First-principles data

r2SCAN+rVV10 gives Ba3TiO5 (space group I4/mcm) a density of 5.74 g cm⁻³, an energy above the convex hull of competing phases of -8 meV/atom and an E<sub>coh</sub> per atom of 6.11 eV per atom. DFT-r2SCAN gives ZnAl<sub>14</sub>Si (space group Amm2) a ratio of absorption cross-section to particle volume for a small sphere suspended in water at wavelengths of 400 to 700 nm of 2.3 μm²/μm³ and a ratio of absorption cross-section to particle volume for a small sphere suspended in water at wavelengths of 700 to 1350 nm of 0.69 μm²/μm³. DFT-HSE06 predicts that a substitutional Cd impurity (Al or Ga site) at the AlAs/GaAs(001) interface (1.56×10¹⁴ atoms/cm²) has an energy at the Ga site in bulk GaAs relative to the main interface site of -0.03 eV, a substitutional impurity energy on the gallium site in the second atomic plane of GaAs, referenced to the principal interface site of 0.00 eV, an E(Al site, 1st atomic layer of AlAs) − E(main interface site) of 0.00 eV and an energy at the Al site in bulk AlAs relative to the main interface site of 0.07 eV. DFT-r2SCAN gives Li<sub>6</sub>Sn<sub>4</sub>O<sub>11</sub> (space group P-1) an average Bader volume of Li of 3.2 Å^3, an average Bader volume of Sn of 9.9 Å^3 and an average Bader volume of O of 15.1 Å^3. DFT-r2SCAN gives AgScS<sub>2</sub> (space group C2/m) an energy above hull (E<sub>hull</sub>) of 0.0 meV/atom, an E<sub>coh</sub> per atom of 4.63 eV per atom and a density of 4.26 g cm⁻³. r2SCAN+rVV10 predicts that AuNb2Te4 (space group C2/m) has a heat of formation of -0.37 eV per atom. r2SCAN+rVV10 predicts that Y<sub>6</sub>InGe<sub>2</sub>Te<sub>3</sub> (space group C2/m) has a nearest-neighbour bond length d(Y–Ge) of 2.89 Å, a nearest-neighbour bond length d(Y–In) of 3.04 Å and a nearest-neighbour bond length d(Y–Te) of 3.05 Å. r2SCAN+U+rVV10 predicts that KSn2VCl8 (space group P-1) has a calculated energy band gap of 1.31 eV. DFT-r2SCAN predicts that ZrTaCr (space group Imma) has a d ln M/d ln V of 2.61 and a B of 120 GPa. r2SCAN+rVV10 predicts that TiGe<sub>2</sub>(111) deposited on As<sub>2</sub>Te<sub>3</sub>(001) has a shortest nearest-neighbor distance across the interface of 2.47 Å and an interface dipole potential step ΔV of -0.02 eV. r2SCAN+rVV10 predicts that CdZnTe<sub>2</sub> (space group Cm) has an electron effective mass along b of 0.11 m_e, a m<sub>e</sub>* at 38° from c of 0.11 m_e and an electron effective mass m* along a direction tilted 38° from the reciprocal axis a* of 0.11 m_e. HSE06 with spin-orbit coupling where it matters, averaged at 300 K, over all directions predicts that Al2GeTe (space group I-42d) has an average hole effective mass (HSE06) of 0.45 m_e. DFT-r2SCAN gives Hf3GeO8 (space group P-43m) a high-frequency relative permittivity of 4.58, a lowest optical phonon frequency at Γ of 104 cm⁻¹, a frequency of the highest optical mode at the Γ point (LO–TO splitting included) of 771 cm⁻¹ and a mean polar phonon frequency of 239 cm⁻¹. DFT-r2SCAN predicts that a neutral v<sub>In</sub> center in CuAu-ordered InGaP<sub>2</sub> (in the indium-rich limit) has a formation energy before relaxation of 4.68 eV. DFT (LDA) predicts that MgZr3Pt2CuAl2 (space group Amm2) (remark: doubtful: it includes the strain energy of another functional's geometry) has a heat of formation of -0.73 eV per atom. DFT-r2SCAN predicts that Li<sub>4</sub>WO<sub>5</sub> (space group P-1) (300 K) has a median free path of the heat carriers of 18 nm, a median v<sub>g</sub> (heat carriers) of 3.5 km s⁻¹ and a median relaxation time of heat-carrying phonons of 5.0 ps.